PdAg6Zn10 intermetallic in P-31m; r2SCAN meta-GGA; energy above the convex hull 95 meV per atom; atomisation energy per atom 2.15 eV atom⁻¹; density of states at the Fermi level 0.23 per eV per atom; bare Sommerfeld coefficient 9.2 mJ/(mol K²); crystallographic density Dx 8.81 g/cm3
lithium strontium germanide LiSrGe2 in Pnma; r2SCAN meta-GGA; energy above the convex hull 0.0 meV per atom; atomisation energy per atom 3.39 eV atom⁻¹; density of states at the Fermi level 0.25 per eV per atom; bare Sommerfeld coefficient 2.36 mJ/(mol K²); crystallographic density Dx 4.30 g/cm3
calcium magnesium cobalt silicide CaMgCo2Si2 in P-3m1, under 6 GPa; PBEsol+DMFT; electronic specific heat coefficient 17.118 mJ/(mol K²)
TiV2Ga3 intermetallic in Cmmm, -2.4% axial strain in the [010] direction; PBEsol+DMFT; electronic specific heat coefficient 9.192 mJ/(mol K²)
gold copper silicide Au2CuSi in Imm2; r2SCAN meta-GGA; energy above the convex hull 55 meV per atom; atomisation energy per atom 3.83 eV atom⁻¹; density of states at the Fermi level 0.26 per eV per atom; bare Sommerfeld coefficient 2.44 mJ/(mol K²); crystallographic density Dx 12.14 g/cm3; formation energy per atom including spin-orbit coupling 0.004 eV atom⁻¹
SrAg2In5 intermetallic in Immm; r2SCAN meta-GGA; energy above the convex hull 21 meV per atom; atomisation energy per atom 2.71 eV atom⁻¹; density of states at the Fermi level 0.31 per eV per atom; bare Sommerfeld coefficient 5.92 mJ/(mol K²); crystallographic density Dx 7.24 g/cm3
amorphous Hf52Si26La22 oxide; r2SCAN+rVV10 (remark: a learned potential made the glass); vibrational entropy at 300 K 2.39 k_B per atom; zero-point energy 73.8 meV per atom
molybdenum dioxide (MoO2) in Pa-3; PBEsol+DMFT; electronic specific heat coefficient 48.00 mJ/(mol K²)
SrLa2SbN in P4/mmm; r2SCAN+rVV10; energy above the convex hull 104 meV per atom; atomisation energy per atom 4.79 eV atom⁻¹; density of states at the Fermi level 0.62 per eV per atom; bare Sommerfeld coefficient 7.30 mJ/(mol K²); crystallographic density Dx 6.33 g/cm3; formation energy per atom including spin-orbit coupling -1.195 eV atom⁻¹
IrAg2Zn5 intermetallic in I4/mmm; r2SCAN meta-GGA; energy above the convex hull 33 meV per atom; atomisation energy per atom 2.67 eV atom⁻¹; density of states at the Fermi level 0.26 per eV per atom; bare Sommerfeld coefficient 4.88 mJ/(mol K²); crystallographic density Dx 10.47 g/cm3; formation energy per atom including spin-orbit coupling -0.137 eV atom⁻¹
Cu2InSn2 intermetallic in C2/c; r2SCAN meta-GGA; energy above the convex hull 100 meV per atom; atomisation energy per atom 3.27 eV atom⁻¹; density of states at the Fermi level 0.30 per eV per atom; bare Sommerfeld coefficient 3.55 mJ/(mol K²); crystallographic density Dx 7.60 g/cm3; formation energy per atom including spin-orbit coupling 0.076 eV atom⁻¹
CoNiRh intermetallic in Imm2; r2SCAN meta-GGA; energy above the convex hull 41 meV per atom; atomisation energy per atom 4.92 eV atom⁻¹; density of states at the Fermi level 0.97 per eV per atom; bare Sommerfeld coefficient 6.84 mJ/(mol K²); crystallographic density Dx 10.21 g/cm3